DFT results

| formula | symmetry | case | method | remark | result |
|---|---|---|---|---|---|
| BaCu2SnS4 | I222 | at 2 GPa | HSE06 | - | longest Ba bond length in the first coordination shell 3.247 Å; ΔV/V -5.818 % |
| hafnium copper germanide (HfCuGe) | I4/mmm, #139 | - | PBEsol+SOC | - | total e–ph coupling constant 0.18; relative contribution of the three lowest phonon branches to λ 23 %; SC transition temperature (Tc) 0.00 K; superconducting Tc from anisotropic theory 0.00 K; renormalized Sommerfeld coefficient γ0(1 + λep) 2.1 mJ/(K² mol of formula units); N(EF) for both spins 0.26 per eV per atom |
| SrAl3Ge | I4mm | - | r²SCAN | - | size of the Ge NMR quadrupolar coupling CQ 7.57 MHz; highest Ge NQR frequency 1.26 MHz |
| zirconium nickel arsenide (ZrNi4As2) | P4_2/mnm, #136 | (201) face | r²SCAN | - | workfunction 4.5 eV |
| monoclinic ZrO2 | - | Ge incorporated on the Zr sublattice | PBE0 | - | metastable E(0/-) - E_VBM 4.35 eV; metastable E(-/2-) - E_VBM 3.84 eV |
| Ba2SrCa3Te6 | C2/m | electrons | r2SCAN+SOC | - | maximum power factor divided by relaxation time at 300 K 10 ×10¹⁰ W/(m K² s); maximum power factor divided by relaxation time at 600 K 28 ×10¹⁰ W/(m K² s); maximum power factor divided by relaxation time at 900 K 47 ×10¹⁰ W/(m K² s) |
| intermetallic Ca2MgCu4Ga3 | P-4m2, #115 | - | r²SCAN | - | electric field gradient Vzz at Ca 0.90 ×10²¹ V/m²; η of the EFG at Ca 0.39; size of the Ca NMR quadrupolar coupling CQ 0.892 MHz; highest Ca NQR frequency 0.188 MHz; electric field gradient Vzz at Mg 0.28 ×10²¹ V/m²; η of the EFG at Mg 0.00 |
| palladium tin antimonide (Pd2SnSb) | Pbcm, #57 | - | r²SCAN | - | Sb 5s electron count per atom (filled states) 1.7; occupied Sb 5s band centre relative to EF -9.66 eV; Sb 5p electron count per atom (filled states) 3.2; occupied Sb 5p band centre relative to EF -3.59 eV |
| intermetallic ScAgZnSn | Pmmm, #47 | - | r²SCAN | - | CIELAB lightness L* 79; CIELAB a* -1; yellowness (b*) 3; C*ab 3 |
| intermetallic Ti2Zn5Sn | Pbam, #55 | - | r²SCAN | - | worst-axis ρ0λ 18.8 ×10⁻¹⁶ Ω m² |
| Be2PoTe | I-42d, #122 | - | QSGW with the vertex | - | fundamental gap from vertex-corrected quasiparticle self-consistent GW 2.75 eV; smallest direct gap in vertex-corrected quasiparticle self-consistent GW 2.77 eV |
| Sr3Zn2Al4 | C2/m | - | r²SCAN | - | volume per atom 26 Å³ per atom |
| yttrium nickel nitride (Y3NiN) | Cmcm, #63 | - | r²SCAN | - | E_f -0.8 eV per atom |
| yttrium cobalt palladium carbide (Y2CoPdC) | P4/mmm, #123 | -1% (001) biaxial strain | GGA-PBEsol | - | volume per atom 17 Å³ per atom |
| rubidium protactinium neptunium telluride (Rb3PaNp2Te6) | C2/m, #12 | - | HSE06 | - | calculated band gap 0.0 eV |
| amorphous silicon-nitrogen-hydrogen (56 at.% Si, 15 at.% N and 29 at.% H, density 2.368 g/cm³) | - | - | r2SCAN+rVV10 | a learned potential made the glass | Young's modulus of elasticity 105 GPa; average coordination number 3.80; average bond length 2.106 Å; ΔE_form -0.108 eV per atom; hydrostatic stress (compression positive) 5.7 GPa |